First-principles data

[r²SCAN] Sc₂RhPt₃Si₄ (scandium rhodium platinum silicide) (P4̄m2, tetragonal): E above hull = 34 meV per atom, cohesion energy = 5.98 eV/atom, N(EF) = 0.39 per eV per atom, bare electronic specific heat coefficient γ = 9.3 mJ/(mol K²), density ρ = 9.25 g/cm3, formation enthalpy with spin-orbit coupling = -1.058 eV/atom
[r²SCAN] intermetallic CaTa₂Ru₃ (P4/mmm, tetragonal): E above hull = 0.0 meV per atom, cohesion energy = 6.49 eV/atom, N(EF) = 0.28 per eV per atom, bare electronic specific heat coefficient γ = 3.90 mJ/(mol K²), density ρ = 11.38 g/cm3, formation enthalpy with spin-orbit coupling = -0.349 eV/atom
[r²SCAN] Mn₂₃C₆ (manganese carbide) (Fm3̄m, cubic): E above hull = 94 meV per atom, cohesion energy = 4.12 eV/atom, N(EF) = 0.38 per eV per atom, bare electronic specific heat coefficient γ = 25.8 mJ/(mol K²), density ρ = 7.34 g/cm3; vs measured: density = 7.53 g/cm³ (X-ray density)
[r²SCAN] Mn₅Rh₆Si (manganese rhodium silicide) (Immm, orthorhombic): E above hull = 0.0 meV per atom, cohesion energy = 5.02 eV/atom, N(EF) = 0.45 per eV per atom, bare electronic specific heat coefficient γ = 12.7 mJ/(mol K²), density ρ = 9.28 g/cm3